DFT results

- YScSb2 (P4/mmm, No. 123): GGA-PBEsol unit cell volume (4 atoms) 106.9 Å³, volume per atom 26.71 Å³
- Hf5ZrC2 (C2/m): MACE-MPA-0 (machine-learned potential) unit cell volume 290.2 Å³, number of formula units Z 2
- Zr6IrPd (I4/mmm, No. 139): GGA-PBEsol unit cell volume 316.8 Å³, number of formula units Z 2, volume per atom 19.80 Å³
- GeSb2O7 (C2221): r²SCAN+rVV10 unit cell volume (40 atoms) 430.8 Å³
- K2ZrClI3Br2 (Cm, No. 8): HSE (remark: doubtful: this method may have relaxed the cell to another structure than the given one) unit cell volume (Z = 2) 725.1 Å³
- Mg3MnO4 (C2/m, No. 12): GGA-PBEsol unit cell volume 154.9 Å³, number of atoms in the cell 16
- CuMo4O12 (P-1): r²SCAN+U unit cell volume (Z = 2) 483.5 Å³, volume per atom 14.22 Å³
- Nb3N (P21/m, No. 11): r²SCAN unit cell volume (Z = 2) 120.3 Å³
- CS2 (Cmce): DFT-LDA (remark: doubtful: it relaxed to a cell whose proportions differ from the given one's by over 8%) unit cell volume 257.5 Å³, number of formula units Z 4
- NaSc2BiO6 (R3): HSE unit cell volume (hexagonal axes, 30 atoms) 382.6 Å³
- MgLa2HfO6 (R-3, No. 148): r²SCAN unit cell volume (hexagonal axes) 392.1 Å³, number of formula units Z 3
- Hg2Zn5S4Se3 (R3m, No. 160): PET-OMAD-S (machine-learned potential) unit cell volume (hexagonal axes, 42 atoms) 931.4 Å³, volume per atom 22.18 Å³
- Ni3P (I-4, No. 82): r²SCAN unit cell volume (32 atoms) 340.2 Å³
- MgAl2SiAs4 (I-4, No. 82): r²SCAN+rVV10 unit cell volume (16 atoms) 367.2 Å³, volume per atom 22.95 Å³
- Sc4BiSb3Se4 (I4mm, No. 107): GGA-PBEsol unit cell volume (24 atoms) 564.3 Å³
- In3ScN4 (Pm): GGA-PBEsol unit cell volume 121.0 Å³, number of formula units Z 1
- CaCuBi2 (P4/nmm, No. 129): r²SCAN+rVV10 unit cell volume 202.2 Å³, number of atoms in the cell 8
- CoPd2Te2 (R-3m, No. 166): r²SCAN unit cell volume (hexagonal axes, 15 atoms) 330.0 Å³
- BaAl2 (Imma): r²SCAN unit cell volume 326.4 Å³, number of atoms in the cell 12
- ScCoIrAl (F-43m, No. 216): r²SCAN unit cell volume 228.6 Å³, number of atoms in the cell 16
- RhPtIn2 (P4/mmm): r²SCAN unit cell volume 68.28 Å³, number of atoms in the cell 4, volume per atom 17.07 Å³
- ordered Mg0.5Hg0.5Te (P-4m2, No. 115): WC unit cell volume 137.4 Å³, number of atoms in the cell 4
- YPt3Ge (P4mm, No. 99): r²SCAN+rVV10 unit cell volume 91.90 Å³, number of formula units Z 1
- Sr3N2(CN2)2 (P-1, No. 2): r²SCAN unit cell volume (11 atoms) 175.8 Å³, volume per atom 15.98 Å³
- SnBi4As3 (R3m, No. 160): r²SCAN unit cell volume (hexagonal axes, 24 atoms) 749.5 Å³
- Hf4InAl (P-6m2, No. 187): HSE unit cell volume 125.4 Å³, number of formula units Z 1
- Co2Pd3 (I4/mmm): r²SCAN unit cell volume (10 atoms) 135.2 Å³
- Ba3Hf2GeO9 (P-3m1, No. 164): r²SCANh unit cell volume (15 atoms) 202.2 Å³
- Ag3NiCu2Sn2 (Amm2): HISS unit cell volume (Z = 2) 261.7 Å³
- Co (Fm-3m): r²SCAN unit cell volume 43.27 Å³, number of atoms in the cell 4
- ordered Mg0.5Zn0.5F2 (Cmmm, No. 65): PET-MAD-S 1.6+D3(BJ) (machine-learned potential) unit cell volume 133.0 Å³, number of atoms in the cell 12
- Na2InGaSe4 (I-4, No. 82): r²SCAN-L unit cell volume 457.5 Å³, number of formula units Z 2, volume per atom 28.59 Å³